Crystal & Space group & Theory & Result \\
\hline
monoclinic SrCe4S8 & C2/m & r2SCAN+rVV10 & distance to the convex hull 146 meV per atom; cohesive energy of the solid 5.52 eV/atom; density of states at the Fermi energy 1.62 per eV per atom; bare electronic specific heat coefficient γ 49.7 mJ/(mol K²); D_calc 3.75 g/cm^3 \\
monoclinic Zr8C2O & C2/m & DFT (r2SCAN) & distance to the convex hull 62 meV per atom; cohesive energy of the solid 6.68 eV/atom; density of states at the Fermi energy 0.48 per eV per atom; bare electronic specific heat coefficient γ 12.3 mJ/(mol K²); D_calc 6.40 g/cm^3 \\
tetragonal Sr2Zn3Al5 & P-4m2 & DFT (r2SCAN) & distance to the convex hull 42 meV per atom; cohesive energy of the solid 2.88 eV/atom; density of states at the Fermi energy 0.33 per eV per atom; bare electronic specific heat coefficient γ 7.8 mJ/(mol K²); D_calc 4.00 g/cm^3 \\
orthorhombic YSc3Rh2 & Pmc2_1 & DFT (r2SCAN) & distance to the convex hull 25 meV per atom; cohesive energy of the solid 5.22 eV/atom; density of states at the Fermi energy 0.93 per eV per atom; bare electronic specific heat coefficient γ 13.14 mJ/(mol K²); D_calc 5.66 g/cm^3 \\
monoclinic Sr2GaBr & P2_1/m & r2SCAN+rVV10 & distance to the convex hull 1 meV per atom; cohesive energy of the solid 3.28 eV/atom; density of states at the Fermi energy 0.15 per eV per atom; bare electronic specific heat coefficient γ 1.40 mJ/(mol K²); D_calc 4.29 g/cm^3 \\
tetragonal Hf2MoPt & P4/mmm & DFT (r2SCAN) & distance to the convex hull 9 meV per atom; cohesive energy of the solid 6.68 eV/atom; density of states at the Fermi energy 0.62 per eV per atom; bare electronic specific heat coefficient γ 5.84 mJ/(mol K²); D_calc 14.93 g/cm^3; DFT+SOC formation energy -0.672 eV/atom \\
rhombohedral Ni3Zn2 & R-3m & DFT (r2SCAN) & distance to the convex hull 87 meV per atom; cohesive energy of the solid 3.50 eV/atom; density of states at the Fermi energy 0.65 per eV per atom; bare electronic specific heat coefficient γ 7.60 mJ/(mol K²); D_calc 8.97 g/cm^3 \\
tetragonal HfCu4Al8 & I4/mmm & DFT (r2SCAN) & distance to the convex hull 48 meV per atom; cohesive energy of the solid 4.15 eV/atom; density of states at the Fermi energy 0.27 per eV per atom; bare electronic specific heat coefficient γ 8.2 mJ/(mol K²); D_calc 5.76 g/cm^3; DFT+SOC formation energy -0.251 eV/atom \\
hexagonal Cr4GeAsN2 & P-6m2 & DFT (r2SCAN) & distance to the convex hull 140 meV per atom; cohesive energy of the solid 4.18 eV/atom; density of states at the Fermi energy 0.15 per eV per atom; bare electronic specific heat coefficient γ 2.88 mJ/(mol K²); D_calc 6.67 g/cm^3 \\
Sr5Nb5O16 & Pmn21 & DFT (r2SCAN) & distance to the convex hull 58 meV per atom; cohesive energy of the solid 6.42 eV/atom; density of states at the Fermi energy 0.16 per eV per atom; bare electronic specific heat coefficient γ 9.6 mJ/(mol K²); D_calc 5.16 g/cm^3 \\
monoclinic ordered TiTa0.5Nb0.5C2 & P2/m & DFT (r2SCAN) & distance to the convex hull 9 meV per atom; cohesive energy of the solid 7.64 eV/atom; density of states at the Fermi energy 0.30 per eV per atom; bare electronic specific heat coefficient γ 2.80 mJ/(mol K²); D_calc 8.12 g/cm^3; DFT+SOC formation energy -0.866 eV/atom \\
rhombohedral La3MgAl8 & R3m & DFT (r2SCAN) & distance to the convex hull 62 meV per atom; cohesive energy of the solid 3.91 eV/atom; density of states at the Fermi energy 0.68 per eV per atom; bare electronic specific heat coefficient γ 19.2 mJ/(mol K²); D_calc 4.21 g/cm^3 \\
BaNi10P6 & Cmce & DFT (r2SCAN) & distance to the convex hull 5 meV per atom; cohesive energy of the solid 4.74 eV/atom; density of states at the Fermi energy 0.51 per eV per atom; bare electronic specific heat coefficient γ 20.6 mJ/(mol K²); D_calc 6.74 g/cm^3 \\
Hf3CoGa3 & C2/m & DFT (r2SCAN) & distance to the convex hull 46 meV per atom; cohesive energy of the solid 5.14 eV/atom; density of states at the Fermi energy 0.55 per eV per atom; bare electronic specific heat coefficient γ 9.10 mJ/(mol K²); D_calc 11.09 g/cm^3; DFT+SOC formation energy -0.520 eV/atom \\
tetragonal Ni6GeS2 & I4mm & DFT (r2SCAN) & distance to the convex hull 42 meV per atom; cohesive energy of the solid 4.50 eV/atom; density of states at the Fermi energy 0.49 per eV per atom; bare electronic specific heat coefficient γ 10.35 mJ/(mol K²); D_calc 7.36 g/cm^3 \\
tetragonal PdCu4Al5 & P4/mmm & DFT (r2SCAN) & distance to the convex hull 44 meV per atom; cohesive energy of the solid 4.10 eV/atom; density of states at the Fermi energy 0.21 per eV per atom; bare electronic specific heat coefficient γ 5.0 mJ/(mol K²); D_calc 6.23 g/cm^3 \\
rhombohedral Hf6Zn7 & R-3m & DFT (r2SCAN) & distance to the convex hull 0.0 meV per atom; cohesive energy of the solid 3.98 eV/atom; density of states at the Fermi energy 0.49 per eV per atom; bare electronic specific heat coefficient γ 14.9 mJ/(mol K²); D_calc 11.3 g/cm^3; DFT+SOC formation energy -0.255 eV/atom \\
monoclinic Ni7Al3 & C2/m & DFT (r2SCAN) & distance to the convex hull 21 meV per atom; cohesive energy of the solid 4.79 eV/atom; density of states at the Fermi energy 0.56 per eV per atom; bare electronic specific heat coefficient γ 13.3 mJ/(mol K²); D_calc 7.35 g/cm^3 \\
orthorhombic HfCuZnSn & Pmmm & DFT (r2SCAN) & distance to the convex hull 54 meV per atom; cohesive energy of the solid 3.95 eV/atom; density of states at the Fermi energy 0.30 per eV per atom; bare electronic specific heat coefficient γ 2.80 mJ/(mol K²); D_calc 10.3 g/cm^3; DFT+SOC formation energy -0.202 eV/atom \\
tetragonal La5RhS4 & I4/mmm & r2SCAN+rVV10 & distance to the convex hull 37 meV per atom; cohesive energy of the solid 6.02 eV/atom; density of states at the Fermi energy 0.60 per eV per atom; bare electronic specific heat coefficient γ 14.3 mJ/(mol K²); D_calc 6.04 g/cm^3 \\
MgRuRh6 & P4/mmm & DFT (r2SCAN) & distance to the convex hull 28 meV per atom; cohesive energy of the solid 5.20 eV/atom; density of states at the Fermi energy 0.86 per eV per atom; bare electronic specific heat coefficient γ 16.24 mJ/(mol K²); D_calc 11.07 g/cm^3 \\
Zr2CuZn16 & R3m & DFT (r2SCAN) & distance to the convex hull 9 meV per atom; cohesive energy of the solid 2.24 eV/atom; density of states at the Fermi energy 0.21 per eV per atom; bare electronic specific heat coefficient γ 9.5 mJ/(mol K²); D_calc 7.77 g/cm^3 \\
orthorhombic Sr3In4Ge4 & Immm & DFT (r2SCAN) & distance to the convex hull 101 meV per atom; cohesive energy of the solid 3.18 eV/atom; density of states at the Fermi energy 0.30 per eV per atom; bare electronic specific heat coefficient γ 7.7 mJ/(mol K²); D_calc 5.69 g/cm^3 \\
Cs4TlCe3Se8 & R-3m & r2SCAN+rVV10 & distance to the convex hull 39 meV per atom; cohesive energy of the solid 4.20 eV/atom; density of states at the Fermi energy 1.11 per eV per atom; bare electronic specific heat coefficient γ 42.1 mJ/(mol K²); D_calc 5.41 g/cm^3 \\
orthorhombic CuAu8Sn2 & Immm & DFT (r2SCAN) & distance to the convex hull 41 meV per atom; cohesive energy of the solid 3.45 eV/atom; density of states at the Fermi energy 0.30 per eV per atom; bare electronic specific heat coefficient γ 7.9 mJ/(mol K²); D_calc 14.96 g/cm^3; DFT+SOC formation energy -0.018 eV/atom \\
LaAgIn & Imm2 & DFT (r2SCAN) & distance to the convex hull 0.0 meV per atom; cohesive energy of the solid 3.61 eV/atom; density of states at the Fermi energy 0.48 per eV per atom; bare electronic specific heat coefficient γ 3.39 mJ/(mol K²); D_calc 7.57 g/cm^3 \\
orthorhombic V6MnAl & Amm2 & DFT (r2SCAN) & distance to the convex hull 95 meV per atom; cohesive energy of the solid 4.46 eV/atom; density of states at the Fermi energy 0.98 per eV per atom; bare electronic specific heat coefficient γ 18.40 mJ/(mol K²); D_calc 6.09 g/cm^3 \\
hexagonal WRu3 & P-6m2 & DFT (r2SCAN) & distance to the convex hull 131 meV per atom; cohesive energy of the solid 6.63 eV/atom; density of states at the Fermi energy 0.98 per eV per atom; bare electronic specific heat coefficient γ 9.20 mJ/(mol K²); D_calc 14.31 g/cm^3; DFT+SOC formation energy 0.081 eV/atom \\
tetragonal Ta5Nb4Ir & P4/mmm & DFT (r2SCAN) & distance to the convex hull 75 meV per atom; cohesive energy of the solid 7.41 eV/atom; density of states at the Fermi energy 1.10 per eV per atom; bare electronic specific heat coefficient γ 26.0 mJ/(mol K²); D_calc 13.85 g/cm^3; DFT+SOC formation energy -0.149 eV/atom \\
SrNb7O9 & P4/mmm & DFT (r2SCAN) & distance to the convex hull 0.0 meV per atom; cohesive energy of the solid 6.76 eV/atom; density of states at the Fermi energy 0.23 per eV per atom; bare electronic specific heat coefficient γ 9.2 mJ/(mol K²); D_calc 6.77 g/cm^3 \\
SrAlP & Pnma & DFT (r2SCAN) & distance to the convex hull 57 meV per atom; cohesive energy of the solid 3.86 eV/atom; density of states at the Fermi energy 0.05 per eV per atom; bare electronic specific heat coefficient γ 0.36 mJ/(mol K²); D_calc 3.27 g/cm^3 \\
La4CoSn2 & I4/mmm & DFT (r2SCAN) & distance to the convex hull 54 meV per atom; cohesive energy of the solid 4.45 eV/atom; density of states at the Fermi energy 0.47 per eV per atom; bare electronic specific heat coefficient γ 7.77 mJ/(mol K²); D_calc 6.36 g/cm^3; DFT+SOC formation energy -0.602 eV/atom \\